V8B8H in Pm, spin polarisation off | r2SCAN | energy of formation: -0.82 eV per atom
La2GaFeO6 in R-3 | LDA (remark: not the ground state; doubtful: it includes the strain energy of another functional's geometry) | energy of formation: -2.81 eV per atom
Li2TlP in Fm-3m | LDA | energy of formation: -0.38 eV per atom
Au(SeO3)Cl in P-1 | r2SCAN+rVV10 | energy of formation: -0.57 eV per atom
La5TiIn2N2 in I4/mmm | r2SCAN | energy of formation: -0.95 eV per atom
LiSrTeBr in R-3m | r2SCAN+rVV10 | energy of formation: -1.84 eV per atom
Si2C3 in C2/m | PBEsol | energy of formation: 0.59 eV per atom
InGaV2O6 in Pna21 | r2SCAN+U | energy of formation: -2.27 eV per atom
InAl3Sb4 in Cm | r2SCAN | energy of formation: -0.26 eV per atom
HfRuCoP2 in I-4m2 | r2SCAN | energy of formation: -0.79 eV per atom
Mn4FeCo10Ge5 in R-3m | r2SCAN | energy of formation: -0.27 eV per atom
LiCuAl2Se4 in I-4 | PBEsol | energy of formation: -0.82 eV per atom
Ga2GeSe in I-42d | r2SCAN+rVV10 | energy of formation: -0.34 eV per atom
TaGa2 in P4/mmm | r2SCAN | energy of formation: -0.07 eV per atom
KCdZn2(BO3)2F in P-31c | r2SCAN | energy of formation: -2.20 eV per atom
Ta5W4Zn in P4/mmm | SevenNet-l3i5 (machine-learned potential) | energy of formation: -0.12 eV per atom
Rb3HoY2Te6 in C2/m | r2SCAN+rVV10 | energy of formation: -1.65 eV per atom
CuBe2BS4 in I-42m | r2SCAN | energy of formation: -0.84 eV per atom
CdAc2O4 in I4/mmm | PBEsol | energy of formation: -2.51 eV per atom
RbKPb2Cl6 in Amm2 | r2SCAN+rVV10 | energy of formation: -1.75 eV per atom
LaPt2 in Cmcm | r2SCAN | energy of formation: -1.14 eV per atom
BaCaIr2N2 in P-4m2 | PET-MAD-S 1.6 (machine-learned potential) | energy of formation: -0.69 eV per atom
Y3ONTe2 in Pnma | r2SCAN | energy of formation: -2.34 eV per atom
spinel ZnCo2O4 | LAK | energy of formation: -1.63 eV per atom